Computed values

* Gd5As2O10Br (C2/m): r²SCAN net spin moment 0.0 Bohr magnetons per atom
* La2NiCu (Amm2): GGA-PBEsol bulk modulus B 51 GPa
* GeO2 (P42/mnm), N migration by the vacancy mechanism, rutile, on O's site, paired with a vacancy of O, charge +1: HSE 3D migration energy barrier E_m 2.62 eV, energy of the highest-lying transition state in which the impurity atom moves 2.62 eV
* monoclinic gallia, nearest-neighbor Si(Ga)–Zr(Ga) pair: r²SCAN E(d = 4.47 Å) − E(nearest pair) for q = +2 (lowest found) 0.02 eV
* titanium iron phosphide Ti2Fe3P2 (#160), at the lattice parameters of Ti2Ru3P2: r²SCAN lowest optical-branch frequency at the BZ center (negative for an imaginary mode) 146.8 cm-1
* Nb2Se9 (P-1), S on Se's site, site 2i at 0.08 0.84 0.17, in the growth that favours it most: r²SCAN+rVV10 with HSE06 band edges (remark: further charges may be stable) formation energy in the 0 charge state with the Fermi level at the valence band maximum 0.12 eV
* magnesium manganese tungsten oxide MgMn2WO6 (#14), at a temperature of 300 K: r²SCAN+U a-axis lattice thermal conductivity 2.2 W/m·K, b-axis lattice thermal conductivity 2.2 W/m·K, κ_ph ∥ c 2.7 W/m·K
* PdSSe (#19), (001) slab: r²SCAN+rVV10 E_vac − E_VBM 5.0 eV
* yttrium zirconium oxide Y3ZrO6 (#148): r²SCAN (remark: has imaginary modes; without LO-TO splitting) ω_max(Γ) 699 cm-1
* ErSCl (Pmmn): r²SCAN+rVV10 rms atomic displacement of erbium per Cartesian direction at 0 K 0.036 Å, rms atomic displacement of sulfur per Cartesian direction at 0 K 0.051 Å, rms atomic displacement of chlorine per Cartesian direction at 0 K 0.061 Å
* MgS0.5Te0.5/Al0.4375Ga0.5625Sb heterojunction, strained to InAs (110): HSE06 + spin-orbit coupling valence band discontinuity ΔE_v (positive if higher in MgS0.5Te0.5) -1.683 eV, calculated E_g(MgS0.5Te0.5) 2.797 eV, calculated E_g(Al0.4375Ga0.5625Sb) 1.075 eV
* MnP4O11 (P21/c): r²SCAN+U electron effective mass 0.54 m_e
* intermetallic La6Co2Bi (#71): r²SCAN formation energy from the elements -0.2 eV atom⁻¹
* intermetallic Rh2InSn (#139): SCAN+rVV10 formation energy from the elements -0.4 eV atom⁻¹
* intermetallic Nb6MoNi (#139): r²SCAN width of the hyperbolic frequency range 0.00 eV, average interband contribution to Im(ε) in the 800–2500 nm range 76
* SrMg3Ag2 (P6/mmm): r²SCAN Fermi-level DOS projected onto Sr 4d orbitals (per eV per Sr atom) 0.72, Fermi-level DOS projected onto Ag 4d orbitals (per eV per Ag atom) 0.026
* thallium vanadium selenide Tl3VSe4 (#217), Ce(Tl), under the most favorable growth conditions for the defect: r²SCAN+rVV10 with HSE06 band edges defect formation enthalpy with the Fermi energy at midgap 1.34 eV
* YLF (lithium yttrium fluoride), free carriers (electrons): r²SCAN + spin-orbit coupling (remark: The electrons are so heavy that they may hop rather than move in bands, which the calculation assumes) thermopower S with 1e+18 carriers/cm³ at 900 K -916 μV/K, thermopower S with 1e+19 carriers/cm³ at 900 K -718 μV/K, thermopower S with 1e+20 carriers/cm³ at 900 K -520 μV/K, thermopower S with 1e+21 carriers/cm³ at 900 K -322 μV/K
* HfTiS4 (P2/m): r²SCAN+rVV10 and r²SCAN Fröhlich α (holes) 1.66, hole polaron stabilization energy 55 meV, mean longitudinal optical phonon energy 31 meV
* intermetallic Mn2Pd4Cu3 (#12): r²SCAN net spin moment 0.0 Bohr magnetons per atom
* niobium ruthenium boride Nb2RuB2 (#128): r²SCAN resistivity–mean free path product along the worst axis 16.7 ×10⁻¹⁶ Ω m²
* CaSi/Si(110) interface, with Pt segregation: r²SCAN with HSE06 band edges (remark: this method failed its lab check) Schottky barrier height for electrons 0.66 eV, Schottky barrier height for holes 0.46 eV
* intermetallic ZrBeHg (#63): r²SCAN R at λ = 450 nm 68 %, R at λ = 550 nm 66 %, R at λ = 633 nm 62 %, R at λ = 650 nm 61 %
* BrNNp (#166): r²SCAN+rVV10 shifted to the HSE06 gap calculated blueshift of the absorption onset from the bandgap 0.00 eV, direct absorption edge (α = 10 μm⁻¹) 1.83 eV, α_direct at λ = 589 nm 11 per μm, limiting efficiency of a 0.5-micrometre-thick solar cell based on the direct absorption spectrum 27.1 %
* Ta3Nb2 (I4/mmm): r²SCAN cell parameter a 3.307 Å, c 16.51 Å, density ρ 13.40 g cm⁻³, ⟨d_NN⟩ 2.858 Å
* cubic titanium dihydride: LAK cell parameter a 4.443 Å; vs experiment: a = 4.46 Å (face-centered cubic, hydrogen-rich phase, composition presumed TiH2)
* YAgGa5 (P4/mmm): r²SCAN g(E_F) 0.37 per eV per atom
* intermetallic LuPt2Be (#63): r²SCAN average Bader volume of Lu 13.9 Å3, average Bader volume of Pt 24.8 Å3, average Bader volume of Be 2.1 Å3
* AgSbSrTe3 (#11): r²SCAN+rVV10 modulus of elasticity in shear 18.6 GPa, tensile modulus 47.6 GPa, Poisson's ratio σ 0.28, density ρ 6.17 g cm⁻³, bulk modulus B 35.4 GPa, universal elastic anisotropy (A_U) 1.1
* Ge2PaRb3Se6 (#12): r²SCAN+rVV10 average Bader volume of Rb 28.2 Å3, average Bader volume of Pa 20.4 Å3, average Bader volume of Ge 19.0 Å3, average Bader volume of Se 35.1 Å3
* Cu2MgSiTe4 (I-42m): a fit to the RPA's screening (on r²SCAN's bands) inverse screening length 1.17 Å⁻¹
* cubic yttrium(III) oxide, nearest-neighbor Al(Y)–Al(Y) pair: HSE (remark: the host may rearrange around Al_Y–Al_Y(+2)) E_bind (Fermi level at the host's own trapped hole's level, positive = bound) -0.31 eV